Computed values

compound & symmetry & system & functional & result & experiment \\
\hline
tetragonal AlGaSrZn$_{2}$ & I4mm, no. 107 & - & DFT (r2SCAN) & Al 3p orbital occupancy per atom 3.1; centroid of the occupied Al 3p PDOS (E$_{F}$ = 0) -2.37 eV & - \\
tetragonal IrMgPtZr & I$\bar{4}$m2, no. 119 & - & DFT (r2SCAN) & Zr-4d N(E$_{F}$) per eV per Zr atom 0.38; Ir-5d N(E$_{F}$) per eV per Ir atom 0.17; Pt-5d N(E$_{F}$) per eV per Pt atom 0.12 & - \\
tetragonal CaCo$_{2}$PSi & I4mm, no. 107 & - & DFT-LDA & average DOS within approximately ±0.2 eV of the Fermi level 0.648 states/eV per atom & - \\
tetragonal PtS & P4$_{2}$/mmc, no. 131 & uniaxial strain ∥ [100]: -1.5% & hybrid DFT (HSE06) & unit-cell edge length c 6.093 Å; density 10.21 g/cm^3; mean nearest-neighbour distance 2.311 Å; shortest center-to-vertex distance in the Pt coordination polyhedron 2.309 Å; longest Pt–neighbour distance in the first coordination sphere 2.317 Å; mean transverse normal strain 0.317 % & unstrained PtS (cooperite, P42/mmc): a = 3.47, c = 6.12 Å; unstrained PtS (tetragonal, P42/mmc): density = 10.25 g/cm³ (298 K) \\